tantalum trialuminide (TaAl$_{3}$) in Fm$\bar{3}$m by r²SCAN => cell volume V (Z = 4) 257.5 Å³